r2SCAN+rVV10 predicts that Y$_8$As$_4$Se$_3$ (C2/m) has a 4d-projected local density of states at the Fermi level per eV per yttrium atom of 0.71, a 4s-projected local density of states at the Fermi level per eV per arsenic atom of 0.003, a 4p-projected local density of states at the Fermi level per eV per arsenic atom of 0.082 and a 4p-projected local density of states at the Fermi level per eV per selenium atom of 0.073.